First-principles data

At the r²SCAN level, Na3Mg2NpS6 in C2/m shows an electron effective mass of 6.60 electron masses.
According to r2SCAN+U, chromium oxide trifluoride in P41 has an electron effective mass of 9.90 electron masses.
According to r²SCAN, La2YTaO7 in Cmcm has an electron effective mass of 2.20 electron masses.
At the r2SCAN+rVV10 level, EuZnCl4 in I41/a shows an electron effective mass of 0.48 electron masses.
According to r2SCAN+U+rVV10, Fr3MnCl5 in I4/mcm has an electron effective mass of 0.37 electron masses.
At the r2SCAN+rVV10 level, Ag3InTiSe4 in P-43m shows an electron effective mass of 1.20 electron masses.
According to LDA, ordered CdSe0.5Te0.5 in P-4m2 (uniaxial [100] strain of +3%) has an electron effective mass of 0.04 electron masses.
According to r2SCAN+rVV10, Rb5AmO4 in Pmmn has an electron effective mass of 0.61 electron masses.
At the r2SCAN+rVV10 level, PbCl2-type BaBrCl in Pnma shows an electron effective mass of 0.82 electron masses.
At the r2SCAN+U level, CoP4O12 in P-1 shows an electron effective mass of 5.50 electron masses.
At the r2SCAN+U+rVV10 level, Cs2SnVCl6 in Fm-3m shows an electron effective mass of 1.50 electron masses.
At the r2SCAN+U level, Fr2LiCr3F12 in R-3m shows an electron effective mass of 3.80 electron masses.
According to r2SCAN+rVV10, C20H14O2S2 in C2/c has an electron effective mass of 9.60 electron masses.
According to r²SCAN, ordered Cd0.25Hg0.25Zn0.5Te in Aem2 (ordered Cm structure with 62% unlike-atom pairs) has an electron effective mass of 0.07 electron masses.
At the r²SCAN level, Na4Sn2Si3O12 in R-3c shows an electron effective mass of 0.43 electron masses.
According to r2SCAN-L, Ca2OTe in P4/nmm has an electron effective mass of 0.38 electron masses.
At the r²SCAN level, Li2PbGeSe4 in I-42m shows an electron effective mass of 0.37 electron masses.
According to LDA, Rb2HfF4Cl2 in C2/m has an electron effective mass of 3.11 electron masses.
At the r2SCAN+D3(BJ)-ATM level, CsCa2TaO5 in Immm shows an electron effective mass of 0.90 electron masses.
At the r2SCAN-L level, ordered Rb0.5K2.5P in P3m1 shows an electron effective mass of 0.16 electron masses.
At the HSE06 level, MgVSbO6 in Cm shows an electron effective mass of 3.36 electron masses.
At the r²SCAN level, BaGaNbO5 in C2/c shows an electron effective mass of 1.30 electron masses.
At the r²SCAN level, Ba2ZnF6 in P21/c shows an electron effective mass of 0.54 electron masses.
At the r2SCAN+rVV10 level, WO(P2O7) in Pnma shows an electron effective mass of 1.40 electron masses.